Computed values

formula	space group	system	method	remark	result
CsMnSe2	C2/c	-	r2SCAN	With all its spins parallel, the crystal lies 87 meV per spin above this order in r2SCAN+rVV10, which is far less than in the model. So its spins don't follow the model, and none of these values can be relied on	mean-field ordering temperature 759 K; T_CW -881 K; energy width of the spin-wave spectrum 96 meV; spin-wave velocity along the fastest direction 45 km s⁻¹
TiAu4Zn	C2/m	-	r2SCAN	metallic, and in good metals electrons carry most of the heat	B/G ratio 4.20; compressional wave velocity 3.62 km s⁻¹; sound velocity v_T (shear mode) 1.54 km s⁻¹; v_m 1.74 km s⁻¹; T_D 203 K; theoretical minimum κ_L 0.57 W/(m·K)
diamond cubic Si	-	complex of interstitial Ni and substitutional N	HSE06	the host may rearrange around N_Si–Ni_i(-1)	E_bind ((N_Si-Ni_i)⁻ from N_Si⁻ + Ni_i⁰, positive if bound) 0.90 eV
Sr2SeF2	I4/mmm	-	r2SCAN+SOC	-	average electron effective mass 0.62 mₑ
Ag2MgZrSeS3	Pm	-	HSE06	-	computed band gap 1.72 eV
HfSe3	P21/m	F at the Se position, 2e (0.74, 0.25, 0.45)	r2SCAN+rVV10 with HSE06 band edges	-	charge-state transition level (+/0) referenced to the VBM 0.90 eV; donor ionization energy (+/0) 0.04 eV
CaCu3Ga2	Cmcm	-	r2SCAN	-	copper 3d occupation number per atom 9.7; centre of gravity of the occupied Cu 3d states with respect to the Fermi energy -3.35 eV; gallium 4s occupation number per atom 1.2; centre of gravity of the occupied Ga 4s states with respect to the Fermi energy -7.17 eV; gallium 4p occupation number per atom 2.9; centre of gravity of the occupied Ga 4p states with respect to the Fermi energy -3.43 eV
Y6CS5	C2/m	-	r2SCAN	-	second-order elastic constant C11 178 GPa; second-order elastic constant C12 50.8 GPa; second-order elastic constant C13 66.4 GPa; second-order elastic constant C22 177 GPa; second-order elastic constant C23 66.3 GPa; second-order elastic constant C33 159 GPa